Calculated properties

compound, space group, case, method, result
monoclinic FeCo3B4, "Pm, monoclinic", "double counting: fixed, kelvin: 600", "r2SCAN+DMFT at 600 K with a fixed double counting, paramagnetic", "Eg (DMFT, paramagnetic) 0.0 eV"
monoclinic AsS2, "P21, monoclinic", "Cl dopant on a S site, Wyckoff position 2a (0.32, 0.51, 0.44)", r2SCAN+rVV10 with HSE06 band edges, "E_ZPL (electron capture, initial charge 0) 1.19 eV; structural relaxation energy after a defect of charge 0 captures an electron 0.56 eV; average vibrational quantum for electron capture by a centre of charge 0 28 meV; lower bound on the electron–phonon coupling strength (Huang–Rhys S) for electron capture at defect charge 0 20.1; classical NMP barrier (e⁻ capture, initial charge state 0) 0.18 eV; Eem (radiative e⁻ capture, initial charge 0) 0.63 eV"